Calculated properties

lithium platinate (No. 12), ion: O, by: vacancy, charge: 0, directions: 1
functional: HSE06 (on a learned potential's structures, which DFT didn't relax again where its forces were small, with any size correction from that potential's own relaxations, and in HSE06's lattice)
remark: here with no correction for the supercell's size
migration barrier for O by vacancies in a neutral cell along the easiest path, by HSE06: 3.29 eV